Computed values

- Ti6WIn in R-3m: r2SCAN electrons per atom (filled shells, In 5p) 3.0, band centre from the Fermi level (filled shells, In 5p) -2.25 eV
- Ruddlesden-Popper Ba4Zr3S10 in I4/mmm: r2SCAN+rVV10 electrons per atom (filled shells, Ba 5p) 6.0, band centre from the valence band top (filled shells, Ba 5p) -12.62 eV, electrons per atom (filled shells, Zr 4d) 2.7, electrons per atom (filled shells, S 3p) 5.0, band centre from the valence band top (filled shells, S 3p) -2.17 eV
- rhombohedral CaMgZn17 in R3m: r2SCAN electrons per atom (filled shells, Zn 3d) 10, band centre from the Fermi level (filled shells, Zn 3d) -7.86 eV
- Sr2IrGe2 in C2/m: r2SCAN electrons per atom (filled shells, Ir 5d) 8.3, band centre from the Fermi level (filled shells, Ir 5d) -2.61 eV, electrons per atom (filled shells, Ge 4s) 1.6, band centre from the Fermi level (filled shells, Ge 4s) -8.46 eV, electrons per atom (filled shells, Ge 4p) 3.3, band centre from the Fermi level (filled shells, Ge 4p) -2.41 eV
- tetragonal Sc3IrPd2 in P4/mmm: r2SCAN electrons per atom (filled shells, Sc 3d) 1.8, band centre from the Fermi level (filled shells, Sc 3d) -2.78 eV, electrons per atom (filled shells, Ir 5d) 8.1, band centre from the Fermi level (filled shells, Ir 5d) -3.30 eV, electrons per atom (filled shells, Pd 4d) 9.3, band centre from the Fermi level (filled shells, Pd 4d) -3.72 eV
- orthorhombic Ta3CP in Cmcm: r2SCAN electrons per atom (filled shells, Ta 5d) 4.1, band centre from the Fermi level (filled shells, Ta 5d) -3.71 eV, electrons per atom (filled shells, C 2p) 3.3, band centre from the Fermi level (filled shells, C 2p) -5.08 eV, electrons per atom (filled shells, P 3p) 3.6, band centre from the Fermi level (filled shells, P 3p) -5.72 eV
- cubic MgRuRhSn in F-43m: r2SCAN electrons per atom (filled shells, Sn 5p) 2.8, band centre from the Fermi level (filled shells, Sn 5p) -3.84 eV
- trigonal KZnInF6 in P-31c: r2SCAN electrons per atom (filled shells, In 5p) 0.5, band centre from the valence band top (filled shells, In 5p) -2.93 eV, electrons per atom (filled shells, F 2p) 5.7, band centre from the valence band top (filled shells, F 2p) -1.99 eV
- monoclinic Hf2TiNi3PdAs4 in Pm: r2SCAN electrons per atom (filled shells, Pd 4d) 9.1, band centre from the Fermi level (filled shells, Pd 4d) -4.27 eV, electrons per atom (filled shells, As 4s) 1.6, band centre from the Fermi level (filled shells, As 4s) -12.25 eV, electrons per atom (filled shells, As 4p) 3.8, band centre from the Fermi level (filled shells, As 4p) -4.46 eV
- tetragonal Ba2PdPt4In3 in P-4m2: r2SCAN electrons per atom (filled shells, Ba 5p) 5.9, band centre from the Fermi level (filled shells, Ba 5p) -13.41 eV, electrons per atom (filled shells, Pd 4d) 9.4, band centre from the Fermi level (filled shells, Pd 4d) -2.21 eV, electrons per atom (filled shells, Pt 5d) 9.2, band centre from the Fermi level (filled shells, Pt 5d) -2.90 eV
- tetragonal La2MnPd3P4 in P-4m2: r2SCAN electrons per atom (filled shells, La 5d) 2.1, band centre from the Fermi level (filled shells, La 5d) -3.36 eV, electrons per atom (filled shells, La 4f) 0.2, band centre from the Fermi level (filled shells, La 4f) -2.17 eV, electrons per atom (filled shells, Mn 3d) 5.6, band centre from the Fermi level (filled shells, Mn 3d) -3.18 eV
- triclinic KCoFe2Br8 in P1: r2SCAN+U+rVV10 electrons per atom (filled shells, Br 4p) 5.5, band centre from the valence band top (filled shells, Br 4p) -2.30 eV